orthorhombic SrCaGe in Pnma, orthorhombic, n-type conduction by HSE06 + SOC → highest power factor over relaxation time (with a coefficient of at least 100 microvolt per K, 300 K) 3.3 ×10¹⁰ W/(m K² s), highest power factor over relaxation time (with a coefficient of at least 100 microvolt per K, 600 K) 12 ×10¹⁰ W/(m K² s)